{"formula": "Cr2O3", "sg": "R-3c", "xc": "r2SCAN+U", "net magnetization [μ_B/atom]": 0.00}
{"formula": "monoclinic BMn6P", "sg": "C2", "xc": "DFT-r2SCAN", "net magnetization [μ_B/atom]": 0.00}
{"formula": "Ni13Zn3", "sg": "Amm2", "xc": "DFT-r2SCAN", "net magnetization [μ_B/atom]": 0.45}
{"formula": "Gd2In", "sg": "P63/mmc", "xc": "DFT-r2SCAN", "net magnetization [μ_B/atom]": 5.11}
{"formula": "monoclinic Al2ScY6", "sg": "C2/m", "xc": "DFT-r2SCAN", "net magnetization [μ_B/atom]": 0.00}
{"formula": "monoclinic BInMnO5", "sg": "P21/c", "xc": "r2SCAN+U", "remark": "the magnetic order is undecided", "net magnetization [μ_B/atom]": 0.38}
{"formula": "tetragonal LiN2Ta", "sg": "I-42d", "xc": "DFT-r2SCAN", "net magnetization [μ_B/atom]": 0.00}
{"formula": "trigonal Cr2FePdPt9Te20", "sg": "P3m1", "xc": "DFT-r2SCAN", "net magnetization [μ_B/atom]": 0.09}
{"formula": "orthorhombic CoNbRu2", "sg": "Amm2", "xc": "DFT-r2SCAN", "net magnetization [μ_B/atom]": 0.00}
{"formula": "NiRe2O8", "sg": "P-3m1", "case": "+3% biaxial strain in the (0001) plane", "xc": "SCAN+rVV10", "net magnetization [μ_B/atom]": 0.18}
{"formula": "orthorhombic Ca3N3Ni", "sg": "Cmcm", "xc": "AM05", "remark": "doubtful: the smearing may have much effect on the result", "net magnetization [μ_B/atom]": 0.10}
{"formula": "monoclinic Br6PuRb3", "sg": "P21/c", "xc": "r2SCAN+rVV10", "net magnetization [μ_B/atom]": 0.50}
{"formula": "orthorhombic S12Se4TaVW6", "sg": "Imm2", "xc": "HISS", "net magnetization [μ_B/atom]": 0.08}
{"formula": "K2SrMnCl6", "sg": "P21/c", "xc": "r2SCAN+U+rVV10", "net magnetization [μ_B/atom]": 0.00}
{"formula": "orthorhombic C5Si7", "sg": "Pmc21", "xc": "DFT-HSE06", "net magnetization [μ_B/atom]": 0.00}
{"formula": "tetragonal C3Hf2Ta", "sg": "I4/mmm", "xc": "DFT-r2SCAN", "net magnetization [μ_B/atom]": 0.00}
{"formula": "monoclinic Gd4S12Si3", "sg": "P21/c", "xc": "DFT-r2SCAN", "net magnetization [μ_B/atom]": 0.74}
{"formula": "monoclinic Ca2Na3O6Zr", "sg": "C2/m", "xc": "DFT-r2SCAN", "net magnetization [μ_B/atom]": 0.08}
{"formula": "cubic Ba2CrNpO6", "sg": "Fm-3m", "xc": "r2SCAN+U", "net magnetization [μ_B/atom]": 0.10}
{"formula": "Ga2AlP3", "sg": "P63mc", "xc": "DFT-r2SCAN", "net magnetization [μ_B/atom]": 0.00}
{"formula": "hexagonal Li2Te", "sg": "P63/mmc", "xc": "r2SCAN+rVV10", "net magnetization [μ_B/atom]": 0.00}
{"formula": "Ni3Pd5", "sg": "Cmmm", "xc": "DFT-r2SCAN", "net magnetization [μ_B/atom]": 0.55}
{"formula": "Mn3GaVSe8", "sg": "R3m", "xc": "DFT-r2SCAN", "net magnetization [μ_B/atom]": 0.00}
{"formula": "Cu3NiO6", "sg": "Cmmm", "xc": "DFT-r2SCAN", "remark": "the magnetic order is undecided", "net magnetization [μ_B/atom]": 0.22}
{"formula": "Pd2Pt2Cu", "sg": "Immm", "xc": "DFT-r2SCAN", "net magnetization [μ_B/atom]": 0.17}
{"formula": "monoclinic Gd2I5", "sg": "P21/m", "xc": "r2SCAN+rVV10", "net magnetization [μ_B/atom]": 2.14}
{"formula": "hexagonal AuC2Sc4Zn", "sg": "P-6m2", "xc": "DFT-r2SCAN", "net magnetization [μ_B/atom]": 0.03}
{"formula": "Al2Ti3O9", "sg": "C2/c", "xc": "DFT-r2SCAN", "net magnetization [μ_B/atom]": 0.00}
{"formula": "orthorhombic BCuPt3S5", "sg": "P2221", "xc": "DFT-r2SCAN", "net magnetization [μ_B/atom]": 0.00}
{"formula": "VMn2Ge", "sg": "P4/mmm", "case": "-1.2% biaxial strain in the (100) plane", "xc": "LDA+SOC", "net magnetization [μ_B/atom]": 0.19}
{"formula": "trigonal CNSn2V4", "sg": "P-3m1", "xc": "DFT-r2SCAN", "net magnetization [μ_B/atom]": 0.00}
{"formula": "ZnNpBr6", "sg": "P-31m", "xc": "r2SCAN+rVV10", "net magnetization [μ_B/atom]": 0.00}